First-principles data

CaAu5Ge2 [Immm, #71] / r2SCAN (remark: elastically unstable) / stiffness coefficient c11: 62.9 GPa / stiffness coefficient c12: 65.6 GPa / stiffness coefficient c13: 66.7 GPa / stiffness coefficient c22: 172 GPa / stiffness coefficient c23: 89.9 GPa / stiffness coefficient c33: 126 GPa
LBO (LiB3O5) / r2SCAN / stiffness coefficient c11: 113 GPa / stiffness coefficient c12: 41.4 GPa / stiffness coefficient c13: 75.7 GPa / stiffness coefficient c22: 191 GPa / stiffness coefficient c23: 74.3 GPa / stiffness coefficient c33: 122 GPa
Pt4GaSi3 [Pm, #6] / r2SCAN / stiffness coefficient c11: 284 GPa / stiffness coefficient c12: 146 GPa / stiffness coefficient c13: 120 GPa / stiffness coefficient c22: 245 GPa / stiffness coefficient c23: 153 GPa / stiffness coefficient c33: 293 GPa
LaCrSb3 [Pbcm, #57] / r2SCAN+rVV10 / stiffness coefficient c44: 42.5 GPa / stiffness coefficient c55: 42.0 GPa / stiffness coefficient c66: 27.3 GPa
LaRh2Si [Cmcm, #63] / r2SCAN / stiffness coefficient c11: 203 GPa / stiffness coefficient c12: 105 GPa / stiffness coefficient c13: 106 GPa / stiffness coefficient c22: 188 GPa / stiffness coefficient c23: 117 GPa / stiffness coefficient c33: 207 GPa
HfPt5 [Cmmm, #65] / r2SCAN / stiffness coefficient c44: 92.3 GPa / stiffness coefficient c55: 121 GPa / stiffness coefficient c66: 115 GPa
TaNb2Mo [I4/mmm, #139] / r2SCAN / stiffness coefficient c11: 261 GPa / stiffness coefficient c12: 202 GPa / stiffness coefficient c13: 148 GPa / stiffness coefficient c33: 293 GPa / stiffness coefficient c44: 34.4 GPa / stiffness coefficient c66: 70.4 GPa
Ta2Mo2C3 [C2/m] / r2SCAN / stiffness coefficient c46: -13.6 GPa
C13H9N5O2 [P-1] / r2SCAN+rVV10 / stiffness coefficient c44: 2.9 GPa / stiffness coefficient c55: 14.6 GPa / stiffness coefficient c66: 2.7 GPa / stiffness coefficient c14: -1.4 GPa / stiffness coefficient c15: 0.6 GPa / stiffness coefficient c16: -1.1 GPa
hexagonal RbZnF3 / r2SCAN / stiffness coefficient c11: 108 GPa / stiffness coefficient c12: 44.6 GPa / stiffness coefficient c13: 45.8 GPa / stiffness coefficient c33: 123 GPa / stiffness coefficient c44: 28.9 GPa
RhPt2Al2 [Cmmm] / r2SCAN (remark: elastically unstable) / stiffness coefficient c44: -3.3 GPa / stiffness coefficient c55: 82.1 GPa / stiffness coefficient c66: 45.9 GPa
Ti5Te8 [C2/m] / r2SCAN+rVV10 / stiffness coefficient c11: 86.2 GPa / stiffness coefficient c12: 31.4 GPa / stiffness coefficient c13: 31.6 GPa / stiffness coefficient c22: 98.6 GPa / stiffness coefficient c23: 25.2 GPa / stiffness coefficient c33: 99.2 GPa